Simulation summary

thallium nickel vanadium oxide Tl2NiVO4 (Imma, #74); PBE+U; cell volume (Z = 4) 440.0 Å³